DFT results

| compound | space group | functional | remark | result |
|---|---|---|---|---|
| BZrN$_2$Cl | I$\bar{4}$m2, #119 | LDA | - | unit cell volume 132.2 Å³; number of formula units Z 2 |
| MoB$_2$O$_6$ | Cm, #8 | r²SCAN | - | unit cell volume (18 atoms) 272.9 Å³ |
| RuIr$_3$ | I4/mmm, #139 | optPBE-vdW | - | volume of the unit cell 116.1 Å³; number of formula units Z 2 |
| NaCrW2O8 | P2/c | r2SCAN+U | - | volume of the conventional unit cell 278.4 Å³; number of formula units Z 2 |
| monoclinic Ag2ZnGeS3Te | Cm, no. 8 | MN15 | - | unit cell volume 368.6 Å³; number of atoms in the cell 16 |
| Ba$_3$Cu$_2$O$_5$ | Immm, #71 | r²SCAN | - | cell volume V (20 atoms) 324.6 Å³ |
| SmPdP | P6$_3$/mmc, #194 | r²SCAN | - | unit-cell volume 121.7 Å³; number of formula units Z 2; volume per atom 20.29 Å³ |
| Co2MnGe | Fm-3m | GGA-PBE | - | volume of the conventional unit cell 188.6 Å³; number of formula units Z 4 |
| Cs$_2$KScBr$_6$ | Fm$\bar{3}$m, #225 | r2SCAN+rVV10 | - | conventional cell volume (40 atoms) 1470 Å³ |
| copper gallium sulfide (CuGaS$_2$) | P4/mmm, #123 | GGA-PBE | - | unit-cell volume 64.75 Å³; number of atoms in the cell 4 |
| Ca$_2$Pd$_2$Zn | C2/m, #12 | optPBE-vdW | - | unit-cell volume (Z = 2) 218.2 Å³ |
| Sr2Sb2O5 | C2/m | LDA | doubtful: it relaxed to a cell whose proportions differ from the given one's by over 8% | unit cell volume (18 atoms) 295.9 Å³ |
| Cd$_3$Mn$_2$Te$_5$ | R$\bar{3}$m, #166 | GGA-PBEsol | not the ground state | cell volume V (hexagonal axes, Z = 3) 757.2 Å³ |
| Li$_2$BaAs | Pmmn, #59 | r2SCAN+rVV10 | - | conventional cell volume (8 atoms) 192.6 Å³ |
| Lu$_4$Ir$_9$Ge$_4$ | I4/mmm, #139 | GGA-PBE | - | unit cell volume 580.7 Å³; number of atoms in the cell 34; volume per atom 17.08 Å³ |
| BaMgO2 | Pnma | r²SCAN | - | unit cell volume (Z = 4) 251.8 Å³; volume per atom 15.74 Å³ |